NaZn(SO4)F (C2/c), (130)-oriented surface, top layer 2 O, then OF; r²SCAN; shift of the outer O atoms toward the vacuum, relative to the slab midplane: -0.11 Å